Simulation summary

Q: What does r2SCAN give for the largely disordered HfIr/HfSiO4 interface, with 7 interfacial O atoms per nm² (remark: a learned potential made the glass)?
A: The vacuum work function of the separated metal slab is 4.125 eV.

Q: What does r2SCAN give for the crystalline Ta3WC4/Al2O3 interface (remark: a learned potential made the glass)?
A: The vacuum work function of the separated metal slab is 3.762 eV and the work of adhesion W_ad for rigid separation is 1.242 J/m^2.

Q: What does r2SCAN give for the Ru3Pt/Al2O3 interface (remark: a learned potential made the glass)?
A: The vacuum work function of the separated metal slab is 4.80 eV and the work of adhesion W_ad for rigid separation is 1.42 J/m^2.

Q: What does r2SCAN give for the crystalline HfMo/Al2O3 interface (remark: a learned potential made the glass)?
A: The vacuum work function of the separated metal slab is 4.051 eV and the work of adhesion W_ad for rigid separation is 3.743 J/m^2.